Q: What does r2SCAN's bands fitted to HSE06's (with spin-orbit coupling) give for CuIn5Se4S4 (space group P-42m)?
A: The SOC-included HSE06 gap of the input bands is 1.42 eV.

Task: estimate the r2SCAN's bands fitted to HSE06's (with spin-orbit coupling) result for HgAl₂GeAs₄ (space group I-42m) (temperature: 600, bands: hse06, carriers: electrons, doping: 19).
Answer: SOC-included HSE06 gap of the input bands 1.18 eV

Q: What does r2SCAN's bands fitted to HSE06's (with spin-orbit coupling) give for Zn8Bi3Sb13 (space group P1) (temperature: 600, bands: hse06, carriers: electrons, doping: 19)?
A: The SOC-included HSE06 gap of the input bands is 1.00 eV.

Task: estimate the r2SCAN's bands fitted to HSE06's (with spin-orbit coupling) result for Cu2CdSiS4 (space group I-42m) (temperature: 600, bands: hse06, carriers: holes, doping: 21).
Answer: SOC-included HSE06 gap of the input bands 2.29 eV

Task: estimate the r2SCAN's bands fitted to HSE06's (with spin-orbit coupling) result for CaCu₂O₄ (space group I4₁/a).
Answer: SOC-included HSE06 gap of the input bands 2.31 eV

Task: estimate the r2SCAN's bands fitted to HSE06's (with spin-orbit coupling) result for MgPo (space group R-3m) (temperature: 900, bands: hse06, carriers: electrons, doping: 19).
Answer: SOC-included HSE06 gap of the input bands 0.27 eV

Task: estimate the r2SCAN's bands fitted to HSE06's (with spin-orbit coupling) result for La₃GaO₆ (space group Cmc2₁).
Answer: SOC-included HSE06 gap of the input bands 5.47 eV

Task: estimate the r2SCAN's bands fitted to HSE06's (with spin-orbit coupling) result for MgAs₂Te₂Se₂ (space group Pnma).
Answer: SOC-included HSE06 gap of the input bands 0.83 eV

Task: estimate the r2SCAN's bands fitted to HSE06's (with spin-orbit coupling) result for stannite-type Cu₂CdSiTe₄ (temperature: 900, bands: hse06, carriers: electrons, doping: 19).
Answer: SOC-included HSE06 gap of the input bands 1.13 eV

Q: What does r2SCAN's bands fitted to HSE06's (with spin-orbit coupling) give for chalcopyrite BeGeP₂?
A: The SOC-included HSE06 gap of the input bands is 1.56 eV.